According to LDA, trigonal Hf6C [P-31m, No. 162] has a conventional cell volume (Z = 1) of 132.5 Å³.
According to rev-vdW-DF2, monoclinic PdSeO3 [P21/m, No. 11] has a unit cell volume (10 atoms) of 150.8 Å³.
At the r²SCAN+D3(BJ) level, monoclinic Sr4PdAu3Zn4 [Pm, No. 6] shows a unit cell volume (Z = 1) of 272.5 Å³.
At the HSE06 level, trigonal SmCrTeO6 [P-31c, No. 163] shows a unit cell volume (18 atoms) of 228.1 Å³ and a volume per atom of 12.67 Å³.
At the r²SCAN+rVV10 level, scheelite-type PbMoO4 shows a cell volume of 352.5 Å³ and a number of formula units Z of 4.
According to PBEsol, orthorhombic Pb2GeSn [Pmm2, No. 25] has a conventional cell volume (4 atoms) of 137.6 Å³.
At the r²SCAN+rVV10 level, monoclinic Sc2ZrSe4S [C2/m, No. 12] shows a volume of the unit cell of 385.0 Å³, a number of formula units Z of 2 and a volume per atom of 24.06 Å³.
At the r2SCAN level, orthorhombic Pt2IrO6 [Pnnm, No. 58] shows a cell volume of 193.0 Å³, a number of formula units Z of 2 and a volume per atom of 10.72 Å³.
According to BLYP, Zn4SSe2Te [Cm] has a volume of the conventional unit cell (16 atoms) of 409.0 Å³.
According to PBEsol, orthorhombic CaVCrB6 [Imm2, No. 44] has a unit cell volume of 166.7 Å³ and a number of atoms in the cell of 18.
According to r2SCAN, trigonal Li2B3N3Se [P321, No. 150] has a unit cell volume of 121.1 Å³ and a number of formula units Z of 1.
At the HSE06 level, chalcopyrite CuInSe2 shows a conventional cell volume (16 atoms) of 398.0 Å³.
At the r²SCAN+rVV10 level, tetragonal TlInSe2 [I4/mcm] shows a unit-cell volume of 445.6 Å³ and a number of atoms in the cell of 16.
At the PET-OMAD-S (machine-learned potential) level, orthorhombic AgCu6 [Immm, No. 71] shows a unit cell volume of 169.9 Å³ and a number of formula units Z of 2.
According to r2SCAN, trigonal MnAg11O2 [P-3m1, No. 164] has a unit cell volume (Z = 1) of 221.5 Å³ and a volume per atom of 15.82 Å³.
At the PET-OMat-S (machine-learned potential) level, orthorhombic Rb2FCl [Pma2, No. 28] shows a volume of the conventional unit cell (8 atoms) of 264.9 Å³.